{"formula": "Ca2BiGaO6", "sg": "P21/c", "case": "Ga vacancy", "xc": "hybrid DFT (HSE06)", "(3+/+) level relative to the valence band maximum [eV]": 1.18, "(3+/+) level's depth below the conduction band minimum [eV]": 1.56, "(+/3−) level relative to the valence band maximum [eV]": 1.77, "(+/3−) level's depth below the conduction band minimum [eV]": 0.98}
{"formula": "MgAl2S4", "sg": "R-3m", "case": "Si substituting for Al", "xc": "r2SCAN+rVV10 with HSE06 band edges", "(+/−) level relative to the valence band maximum [eV]": 1.84, "(+/−) level's depth below the conduction band minimum [eV]": 1.14}
{"formula": "Sr2ZnWO6", "sg": "P21/c", "case": "F on O's site, site 4e at 0.31 0.24 0.03", "xc": "hybrid DFT (HSE06)", "remark": "further charges may be stable; The perfect crystal gains by a distortion that a defect or a carrier set off in another calculation, so it is probably unstable at 0 K, and these numbers are for the undistorted form", "(+/0) level relative to the valence band maximum [eV]": 3.89, "(+/0) level's depth below the conduction band minimum [eV]": 0.69}
{"formula": "Al6Ge5", "sg": "R-3c", "case": "Ge vacancy, 18e Wyckoff site, (x, y, z) = (0.35, 0, 0.25)", "xc": "DD-RSH-CAM", "(0/−) level relative to the valence band maximum [eV]": 0.29, "(0/−) level's depth below the conduction band minimum [eV]": 0.32, "(−/2−) level relative to the valence band maximum [eV]": 0.36, "(−/2−) level's depth below the conduction band minimum [eV]": 0.25, "(2−/3−) level relative to the valence band maximum [eV]": 0.56, "(2−/3−) level's depth below the conduction band minimum [eV]": 0.06}
{"formula": "ordered Mg0.25Zn0.75Se", "sg": "I-42m", "case": "Li substituting for Mg", "xc": "r2SCAN with HSE06 band edges", "remark": "further charges may be stable", "(0/−) level relative to the valence band maximum [eV]": 0.39, "(0/−) level's depth below the conduction band minimum [eV]": 2.29}
{"formula": "wurtzite ZnO", "sg": "P63mc", "case": "Sn on Zn's site", "xc": "PBE0", "remark": "at or just beyond a band edge in HSE06", "(+/0) level relative to the valence band maximum [eV]": 2.96, "(+/0) level's depth below the conduction band minimum [eV]": 0.25}
{"formula": "K3B6O10Br", "sg": "R3m", "case": "Se substituting for Br", "xc": "r2SCAN with HSE06 band edges", "(+/0) level relative to the valence band maximum [eV]": 0.75, "(+/0) level's depth below the conduction band minimum [eV]": 5.91, "(0/−) level relative to the valence band maximum [eV]": 3.35, "(0/−) level's depth below the conduction band minimum [eV]": 3.30}
{"formula": "TaI2Cl3", "sg": "P-1", "case": "I vacancy, 2i site at (0.5, 0.61, 0.35)", "xc": "DD-RSH-CAM", "remark": "further charges may be stable", "(+/0) level relative to the valence band maximum [eV]": 1.82, "(+/0) level's depth below the conduction band minimum [eV]": 1.51, "(0/−) level relative to the valence band maximum [eV]": 2.82, "(0/−) level's depth below the conduction band minimum [eV]": 0.52}